{"compound": "trigonal MnTlAs3S6", "space_group": "P31c", "method": "r2SCAN shifted to the HSE06 gap", "ordinary-ray index of refraction at a wavelength of 589 nm": 2.64, "refractive index along the c axis at 589 nm": 3.01}
{"compound": "monoclinic lithium beryllium silicate (Li2BeSiO4)", "space_group": "Pc", "method": "DFT-r2SCAN", "one-dimensional rms displacement of Li atoms at 298 K [angstrom]": 0.098, "one-dimensional rms displacement of Be atoms at 298 K [angstrom]": 0.072, "one-dimensional rms displacement of Si atoms at 298 K [angstrom]": 0.059, "one-dimensional rms displacement of O atoms at 298 K [angstrom]": 0.072}
{"compound": "amorphous Cu67Co22P11", "method": "DFT-r2SCAN", "remark": "a learned potential made the glass; the alloy has partly unmixed; some cells are partly ordered; this method failed its lab check", "phonon thermal conductivity at 300 K [W/(m K)]": 0.81}
{"compound": "cubic Pd6Bi4O19", "space_group": "I23", "method": "DFT-r2SCAN", "principal EFG component Vzz at the Bi site [×10²¹ V/m²]": 4.73, "Bi-site field-gradient asymmetry parameter": 0.00, "magnitude of CQ(Bi) [MHz]": 48.3, "highest Bi NQR frequency [MHz]": 8.04}
{"compound": "trigonal Hf2LaN3", "space_group": "P-3m1", "method": "DFT-r2SCAN", "reflectance at 450 nm [%]": 8, "reflectance at 550 nm [%]": 56, "reflectance at 633 nm [%]": 72, "reflectance at 650 nm [%]": 74}
{"compound": "YNi2Sb2", "space_group": "P4/nmm", "system": "(100) surface, 4.4 Å film", "method": "r2SCAN+rVV10", "E_vac − EF [eV]": 4.40}
{"compound": "tetragonal SnMnZnO4", "space_group": "P4_122", "system": "calculated at 600 K", "method": "r2SCAN+U", "frequency ω at which the normalized cumulative κL of 100 nm grains reaches 50% [cm^-1]": 55, "frequency ω at which the normalized cumulative κL of 100 nm grains reaches 90% [cm^-1]": 142}
{"compound": "orthorhombic TiSe5", "space_group": "Cmcm", "system": "Te dopant on a Se site (3-fold site), with 5% tellurium", "method": "HSE12s", "remark": "doubtful: the k-points may have missed a band edge, or a crossing of bands", "theoretical E_LUMO − E_HOMO [eV]": 0.046}
{"compound": "orthorhombic TiGe", "space_group": "Pnma", "method": "DFT-r2SCAN", "SC transition temperature (mu star = 0.10) [K]": 0.00, "SC transition temperature (mu star = 0.16) [K]": 0.00}
{"compound": "monoclinic Mn2Sr5N6", "space_group": "C2/c", "method": "DFT-r2SCAN", "principal EFG component Vzz at the Mn site [×10²¹ V/m²]": -4.93, "Mn-site field-gradient asymmetry parameter": 0.45, "magnitude of CQ(Mn) [MHz]": 39.4, "highest Mn NQR frequency [MHz]": 11.4}
{"compound": "hexagonal Cr6UP4", "space_group": "P-6m2", "method": "DFT-r2SCAN", "ρλ figure of merit along the worst transport axis [×10⁻¹⁶ Ω m²]": 72.5}
{"compound": "monoclinic Au2GeS3", "space_group": "Cc", "method": "MACE-MPA-0 (machine-learned potential)", "min. optical phonon freq. at Γ (imag. as negative) [cm^-1]": 26.69}
{"compound": "tetragonal Fe9LaSi4", "space_group": "I4/mcm", "system": "neutral vacant La site, μ_La at the La-rich limit", "method": "DFT-r2SCAN", "defect formation energy [eV]": 4.93}
{"compound": "triclinic Rb3CsAs4H4", "space_group": "P1", "method": "DFT-HSE06", "volume [Å^3/atom]": 27.9}
{"compound": "monoclinic In5Zn2La5", "space_group": "C2/m", "method": "DFT-r2SCAN", "Fermi-level density of states [per eV per atom]": 0.45}
{"compound": "orthorhombic beryllium hydroxide (Be(OH)2)", "space_group": "P2_12_12_1", "method": "DFT-HSE06", "theoretical minimum direct band gap [eV]": 7.49}